{"compound": "distorted perovskite CaHfS3", "system": "vacancy on the S sublattice, on the 4c site with fractional coordinates (0.47, 0.25, 0.62)", "method": "r²SCAN with HSE06 band edges", "remark": "further charges may be stable", "(+/2+) charge transition level above the VBM [eV]": 2.12, "(+/2+) charge transition level below the CBM [eV]": 0.22}